- Ba-Sr-Ga-In compound BaSrGa6In2 [P4mm]: PET-OMat-S (machine-learned potential) cell volume V 248.1 Å³, number of formula units Z 1
- AgBiO2 [Pmc21]: PBE+D3 cell volume V (Z = 2) 129.8 Å³
- ZrCl4 [Pca21]: r2SCAN+rVV10 cell volume V (20 atoms) 542.4 Å³
- indium gallium aluminum phosphide In3Ga2AlP6 [P-4m2]: r2SCAN cell volume V (12 atoms) 275.1 Å³
- tungsten iridium oxide WIr3O8 [P2/m]: LDA cell volume V (Z = 1) 125.8 Å³, volume per atom 10.49 Å³
- Cu [Fm-3m]: EAM (force field) cell volume V 47.24 Å³, number of atoms in the cell 4
- manganese gallium germanide Mn2GaGe [I4mm]: r2SCAN cell volume V 125.5 Å³, number of atoms in the cell 8
- Ru-Pt-Ni compound RuPt4Ni3 [I4/mmm]: HSE06 (remark: doubtful) cell volume V 223.6 Å³, number of atoms in the cell 16
- indium aluminum phosphide In3AlP4 [R3m]: OFR2 cell volume V (hexagonal axes) 578.5 Å³, number of formula units Z 3
- hafnium zirconium silicide HfZrSi2 [Pmc21]: PBE cell volume V (8 atoms) 139.6 Å³
- Zn4STe3 [Cm]: r2SCAN cell volume V 418.1 Å³, number of formula units Z 2, volume per atom 26.13 Å³
- Ba-Mg-Sn compound Ba2MgSn2 [C2/m]: PBEsol cell volume V 677.9 Å³, number of formula units Z 4, volume per atom 33.90 Å³
- InGaTe2 [I222]: vdW-DF-C09 cell volume V 473.7 Å³, number of formula units Z 4, volume per atom 29.61 Å³
- Hf-Ti-Zn compound HfTi2Zn9 [R-3m]: r2SCAN cell volume V (hexagonal axes) 537.1 Å³, number of formula units Z 3
- HfGeO4 [I41/a]: r2SCAN cell volume V (Z = 4) 247.9 Å³
- yttrium indium nitride YInN2 [P3m1]: PET-MAD-S 1.6+D3(BJ) (machine-learned potential) cell volume V (Z = 3) 160.8 Å³
- orthorhombic CaTiO3 [Pnma]: r2SCAN cell volume V 222.6 Å³, number of formula units Z 4
- Nb-Co-Al compound Nb2Co4Al3 [P-3m1]: r2SCAN+rVV10 cell volume V 120.0 Å³, number of atoms in the cell 9
- NaAgGaBO4 [I-4]: SevenNet-l3i5 (machine-learned potential) cell volume V (Z = 2) 181.6 Å³
- lithium lanthanum ruthenium oxide Li2LaRuO6 [Fm-3m]: SCAN cell volume V 588.0 Å³, number of formula units Z 4
- Au-Ag compound Au7Ag2 [P-31m]: r2SCAN cell volume V (9 atoms) 157.3 Å³
- Pd2AgGa [P4/mmm]: PBEsol cell volume V (4 atoms) 59.39 Å³, volume per atom 14.85 Å³
- lutetium titanium oxide Lu3Ti4O12 [Pnma]: r2SCAN+U cell volume V (Z = 4) 848.2 Å³
- lithium yttrium tin silicide Li2Y14SnSi15 [Pmm2]: r2SCAN cell volume V 698.9 Å³, number of formula units Z 1
- C49-TiSi2: PBEsol cell volume V (Z = 4) 166.9 Å³
- Ni-Pd-Cu-Ga compound NiPdCuGa [I-4m2]: r2SCAN cell volume V 100.6 Å³, number of atoms in the cell 8
- Nb-Cu compound NbCu3 [Fm-3m]: r2SCAN cell volume V 210.1 Å³, number of atoms in the cell 16
- alpha-Li3N: r2SCAN cell volume V (4 atoms) 43.72 Å³
- nickel copper phosphide Ni7CuP16 [P-1]: r2SCAN cell volume V 355.9 Å³, number of atoms in the cell 24, volume per atom 14.83 Å³
- HgIn4Sb4S [R3m]: PBEsol cell volume V (hexagonal axes) 987.5 Å³, number of formula units Z 3, volume per atom 32.92 Å³
- ZrNb2CN2 [I4/mmm]: MACE-MPA-0 (machine-learned potential) cell volume V (12 atoms) 139.8 Å³, volume per atom 11.65 Å³
- platinum palladium silicide Pt2PdSi [Pmc21]: PET-OMAD-S (machine-learned potential) (remark: doubtful: the cell's symmetry or starting geometry may have kept it from a lower structure) cell volume V 116.9 Å³, number of formula units Z 2